Calculated properties

compound  space group  method  conventional cell volume (16 atoms) [Å³]
LiPdAl₂  Fm3̄m  WC  225.0